compound; symmetry; case; functional; remark; result
monoclinic ordered CaAl0.5Ga0.5NbO5; C2, No. 5; -; r2SCAN; -; "lowest zone-center optical phonon frequency (negative if imaginary) -62.42 cm⁻¹; average high-frequency dielectric constant 4.066; directionally averaged long-wavelength refractive index 2.016"
cubic AlSb(110) on a cubic YN(100) substrate; -; -; r2SCAN+rVV10; -; "work per unit area to separate the interface into two free surfaces 0.733 J m⁻²; closest atomic contact across the interface 1.92 Å; interface dipole potential 2.02 eV"
rhombohedral Al2BaPt; R3m, No. 160; -; PBEsol; -; Debye temperature derived from elastic moduli 240.0 K
V3Ni2Pd2As4; Pm; -; r2SCAN; -; electronic density of states at the Fermi level N(EF) 0.49 per eV per atom
monoclinic Br2I2Th; C2/m, No. 12; -; HSE06; -; theoretical band gap 3.66 eV
orthorhombic AsFeO4; Pmn2_1, No. 31; -; HSE06; -; theoretical band gap 3.69 eV
rhombohedral CuGe4Ni2; R-3m, No. 166; -; r2SCAN; -; "plasma frequency ωp 6.01 eV; root mean square (RMS) electron velocity on the Fermi surface 7.59 ×10⁵ m/s; λ × ρ0 11.1 ×10⁻¹⁶ Ω m²; lowest free-carrier plasma energy 4.37 eV; largest intraband plasma frequency 6.69 eV; resistivity scaling figure of merit ρλ for the best axis 8.97 ×10⁻¹⁶ Ω m²"
amorphous Ta61Zr39 oxide; -; -; r2SCAN+rVV10; a learned potential made the glass; "κ_min (Cahill-Pohl, 300 K) 0.84 W/m·K; Cahill-Pohl minimum thermal conductivity at high temperature 0.92 W/m·K; longitudinal wave velocity 4.56 km s⁻¹; shear wave velocity 2.39 km s⁻¹"
rhombohedral ordered Cs0.25Rb0.75GdTe2; R-3m, No. 166; -; r2SCAN; -; Debye temperature derived from elastic moduli 173.5 K
monoclinic Ag2O9Ti4; C2/m, No. 12; point defect Ti_{Ag}, 4i site at (0.02, 0, 0.38), in equilibrium with the host's decomposition products; r2SCAN with HSE06 band edges; further charges may be stable; formation energy with the Fermi level at midgap 5.59 eV
trigonal As2Be2Ca; P-3m1, No. 164; for T = 300 K; r2SCAN; -; "median free path of the heat carriers 52 nm; median group velocity vg of the heat carriers 3.0 km s⁻¹; median heat-carrier lifetime 18 ps"
orthorhombic B5N4P; Imm2, No. 44; -; WC; doubtful: it includes the strain energy of another functional's geometry; formation enthalpy -1.05 eV atom⁻¹